At the PET-OMat (a learned potential that was trained on PBE), at its own relaxed structure and not DFT's level, zinc-blende InSb in F-43m shows a cell volume V (Z = 4) of 291.9 Å³.